formula; symmetry; functional; result
Sc2CoIn; Fm-3m; r²SCAN; "cell volume (Z = 4) 310.7 Å³; volume per atom 19.42 Å³"
CaZnAsI; #166; r2SCAN+D3(BJ); "unit-cell volume (hexagonal axes) 650.0 Å³; number of atoms in the cell 24"